First-principles data

We ran DFT (LDA) on orthorhombic Cd2MgS2Te (Imm2, #44) and found that its E_form is -0.79 eV/atom.
When orthorhombic Ga4IrPdSr2 (Amm2, #38) is calculated with DFT (r2SCAN), the E_form is -0.64 eV/atom.
We ran DFT (r2SCAN) on hexagonal K2SSe (P63mc, #186) and found that its E_form is -1.11 eV/atom.
We ran DFT (r2SCAN) on double perovskite BiLaO6Sr2 and found that its E_form is -2.59 eV/atom.
When trigonal AlMg8O (P-3m1, #164) is calculated with DFT (r2SCAN), the E_form is -0.48 eV/atom.
We ran PET-OMat-S (machine-learned potential) on tetragonal Sn2Zr (I41/amd, #141) and found that its E_form is -0.31 eV/atom.
We ran DFT (r2SCAN) on monoclinic NO2TaTi2 (Pm, #6) and found that its E_form is -2.29 eV/atom.
We ran SevenNet-l3i5 (machine-learned potential) on rhombohedral CuMg2Sr (R3m, #160) and found that its E_form is -0.03 eV/atom.
When orthorhombic Ca3N3V (Cmcm, #63) is calculated with vdW-DF-cx (remark: doubtful: it includes the strain energy of another functional's geometry), the E_form is -1.46 eV/atom.
When orthorhombic MoRh2 (Cmcm, #63) is calculated with DFT (r2SCAN), the E_form is -0.25 eV/atom.
When triclinic Cs2PSe5 (P-1, #2) is calculated with r2SCAN+rVV10, the E_form is -0.78 eV/atom.
When triclinic Bi15Lu16NbO48 (P1, #1) is calculated with DFT (r2SCAN), the E_form is -2.55 eV/atom.